Simulation summary

TiCoCuAl (F-43m) by LDA -> volume of the unit cell (Z = 4) 194.6 Å³
ScZr2Si2 (P4/mbm) by r²SCAN -> volume of the conventional unit cell (Z = 2) 188.0 Å³